Computed values

| formula | space group | case | method | remark | result | experimental value |
|---|---|---|---|---|---|---|
| Cr4Ni15Ga | P4/mmm | - | DFT (r2SCAN) | - | shear modulus μ 94.7 GPa; Young's modulus (Y) 245 GPa; ν 0.29; density ρ 8.75 g/cm³; modulus of hydrostatic compression 196 GPa; A^U 1.4 | - |
| ZrS3 | Cmcm | uniaxial strain ε = +1% along [001] | rev-vdW-DF2 | - | computed E_gap 0.97 eV | unstrained ZrS3 (monoclinic, P21/m): optical gap 2.17 eV (single crystal, optical transmission) |
| ZnAlPSe | R3m | T = 600 K | DFT (r2SCAN) | - | phonon frequency below which 50% of the heat is carried for a grain size of 100 nm 85 1/cm; phonon frequency below which 90% of the heat is carried for a grain size of 100 nm 225 1/cm | - |
| Sr2GdCu2TaO8 | I4/mcm | - | r²SCAN+U | - | shear modulus μ 81 GPa; Young's modulus (Y) 204 GPa | - |
| amorphous In60Sn30Zn10 oxide | - | - | r²SCAN+rVV10 | a learned potential made the glass | mean Z*_In 3.30 e; mean Z*_O -2.12 e; mean Z*_Sn 4.02 e; mean Z*_Zn 2.20 e | - |
| Cs2SiCl5F | I4mm | - | hybrid DFT (HSE06) | - | computed E_gap 5.07 eV | - |
| VNi7 | Fm-3m | - | r²SCAN with spin–orbit coupling | - | μ_orb of V (spins ∥ a) -0.012 Bohr magnetons | - |
| VNi6Al | Fm-3m | - | r²SCAN+rVV10 | - | density ρ 8.30 g/cm³; formation energy ΔEcp relative to the most competing phases 32 meV/atom; atomisation energy per atom 5.07 eV/atom; DOS(EF) 0.37 per eV per atom | - |
| YPd6Ga | P4/mmm | - | DFT (r2SCAN) | - | computed E_gap 0.00 eV | - |
| Pt5Al2Ge | Pbam | - | DFT (r2SCAN) | - | atomic volume 14.8 Å³/atom | - |
| ThTl4Po4 | C2/m | - | r²SCAN+rVV10 | - | average QTAIM charge of Th 1.91 e; average QTAIM charge of Tl 0.35 e; average QTAIM charge of Po -0.83 e | - |
| LiOsGe4 | I4/mcm | - | r²SCAN with the coupling to phonons | - | linear specific heat coefficient at the r2SCAN level 7.16 mJ/(mol K²) | - |
| La4Sb2TeS | Imma | - | r²SCAN+rVV10 | - | lightness (L*) 62; CIELAB a* (+ red, − green) -1; CIELAB yellow-blue coordinate b* -3; chroma in the CIE L*a*b* colour space 3 | - |
| Co3Pd4Be5 | P4/mmm | - | DFT (r2SCAN) | - | density ρ 8.34 g/cm³; formation energy ΔEcp relative to the most competing phases 20 meV/atom; atomisation energy per atom 4.54 eV/atom; DOS(EF) 0.38 per eV per atom | - |
| KVO2Cl | P21/m | - | r²SCAN+U shifted to the HSE06 gap | - | direct-transition absorption onset at α = 1 × 10⁴ cm⁻¹ 3.65 eV; computed absorption onset relative to the band gap 0.13 eV; direct-transition absorption onset at α = 10 × 10⁴ cm⁻¹ 4.03 eV; direct-transition absorption coefficient α(589 nm) 0.00 per μm; maximum theoretical PV efficiency for a 0.5-micrometer-thick absorber (direct absorption only) 0.6 % | - |
| orthorhombic perovskite SrNbO3 | - | - | DFT (r2SCAN) | - | 4d orbital population per Nb atom (occupied states) 3.0; occupied Nb 4d band center relative to the Fermi level -5.52 eV; 2p orbital population per O atom (occupied states) 5.0; occupied O 2p band center relative to the Fermi level -6.12 eV | - |
| TiMnCoSn | F-43m | - | DFT (r2SCAN) | - | single-axis rms displacement u_rms (Ti, 298 K) 0.101 Å; single-axis rms displacement u_rms (Mn, 298 K) 0.116 Å; single-axis rms displacement u_rms (Co, 298 K) 0.126 Å; single-axis rms displacement u_rms (Sn, 298 K) 0.110 Å | - |
| RbH2PO2(100) surface | Pnma | H-terminated, with RbPO2 beneath, from the bulk band edges | DFT (r2SCAN) | - | surface EA 0.36 eV | - |
| MgSb2F12 | P-1 | - | r²SCAN+rVV10 | - | 5s orbital population per Sb atom (occupied states) 0.6; DOS-weighted average of E − E_VBM over occupied Sb 5s states -6.98 eV; 5p orbital population per Sb atom (occupied states) 0.8; DOS-weighted average of E − E_VBM over occupied Sb 5p states -3.64 eV; 2p orbital population per F atom (occupied states) 5.6; DOS-weighted average of E − E_VBM over occupied F 2p states -1.65 eV | - |
| Pb2ZrTiO6 | R3m | Sb-on-Ti substitution (Sb_{Ti}), at the chemical potential limit most favorable to the defect | r²SCAN with HSE06 band edges | - | energy of formation for net charge +1 with the electron chemical potential at the VBM -2.30 eV | - |
| Ag2SnTe2S | Cmc21 | - | HSE06 with spin–orbit coupling | - | Sa (undoped, 300 K) -707 uV/K; Sa (undoped, 600 K) -358 uV/K; Sa (undoped, 900 K) -247 uV/K; Sb (undoped, 300 K) -652 uV/K; Sb (undoped, 600 K) -297 uV/K; Sb (undoped, 900 K) -187 uV/K | - |
| YOF | R-3m | S migration by the interstitial mechanism, rhombohedral, charge -2 | hybrid DFT (HSE06) | In r2SCAN a form with the displaced host atom further from the guest, or the host further rearranged, lies up to 0.2 eV below the lowest compact form | energy barrier for migration within the (0 0 1) plane 0.92 eV | - |
| Hg2CdTe2S | Cmc21 | - | r²SCAN with spin–orbit coupling | The undoped crystal's own electrons and holes change the coefficient by 10 μV/K or more up to 10¹⁸ per cm³ at 300 K, up to 10¹⁹ at 600 K and up to 10²⁰ at 900 K, and the second set's often at heavier doping and lower temperature too. Those values, of which some even have their sign reversed, hang on the gap, and on giving electrons and holes the same relaxation time. r2SCAN usually makes a gap too narrow. HSE06 gives these bands a gap of 0.47 eV | intrinsic S at room temperature (DOS scattering model) -112 uV/K; intrinsic S at T = 600 K (DOS scattering model) -57 uV/K; intrinsic S at T = 900 K (DOS scattering model) -46 uV/K | - |
| K3Ce2TmS6 | C2/m | - | r²SCAN+rVV10 shifted to the HSE06 gap | 4f levels left out | direct-transition absorption onset at α = 1 × 10⁴ cm⁻¹ 3.08 eV; computed absorption onset relative to the band gap 0.07 eV; direct-transition absorption onset at α = 10 × 10⁴ cm⁻¹ 5.46 eV; direct-transition absorption coefficient α(589 nm) 0.00 per μm; maximum theoretical PV efficiency for a 0.5-micrometer-thick absorber (direct absorption only) 3.3 % | - |